Calculated properties

rhombohedral GaZr₂N (#166)
functional: r²SCAN+D3(BJ)-ATM
cell volume (hexagonal axes): 191.0 Å³
number of formula units Z: 3

C3H5ClCu2N4S (C2/c)
functional: r²SCAN+rVV10
cell volume (Z = 8): 1517 Å³

tetragonal PtCo₄Fe₅ (#123)
functional: EAM (force field)
remark: doubtful: it relaxed to a cell whose proportions differ from the given one's by over 8%
cell volume (10 atoms): 114.8 Å³

Ni2CoCl6 (P-31m)
functional: r²SCAN+U
cell volume (Z = 1): 193.8 Å³

Zn4Se3S (Pm-3m)
functional: DFT (PBEsol)
cell volume: 141.5 Å³
number of formula units Z: 1

monoclinic Pb₂KCl₅ (#14)
functional: hybrid DFT (HSE06)
remark: it relaxed far from the starting structure
cell volume (32 atoms): 911.4 Å³

LiGaS2 (I-42d)
functional: hybrid DFT (HSE06)
cell volume (16 atoms): 319.9 Å³

orthorhombic Ga₂ZnMg₂ (#38)
functional: DFT (r2SCAN)
cell volume (10 atoms): 178.5 Å³

triclinic V₅O₁₂ (#2)
functional: r²SCAN+U
cell volume (136 atoms): 1665 Å³

rhombohedral AlLuO₃ (#161)
functional: hybrid DFT (HSE06)
cell volume (hexagonal axes, Z = 6): 301.2 Å³
volume per atom: 10.04 Å³

triclinic ZnPSe₂S (#2)
functional: r²SCAN+D3(BJ)
cell volume (10 atoms): 216.8 Å³

Cu4Au3 (I4/mmm)
functional: DFT (r2SCAN)
cell volume (14 atoms): 197.5 Å³
volume per atom: 14.11 Å³

monoclinic Al₃Ti₂ (#12)
functional: HISS
cell volume: 159.4 Å³
number of formula units Z: 2
volume per atom: 15.94 Å³

orthorhombic AlHf (#62)
functional: DFT (r2SCAN)
cell volume (8 atoms): 149.3 Å³

tetragonal SnPbO₃ (#127)
functional: DFT (PBEsol)
cell volume: 134.8 Å³
number of formula units Z: 2

triclinic Ge₁₅TaTe₈Se₈ (#1)
functional: DFT (r2SCAN)
cell volume (Z = 1): 825.9 Å³